| Compound | Space group | Method | Calculated E<sub>g</sub>^G₀W₀ [eV] |
|---|---|---|---|
| palmierite-type Ba3Nb2O8 | R-3m | G₀W₀@r²SCAN | 6.76 |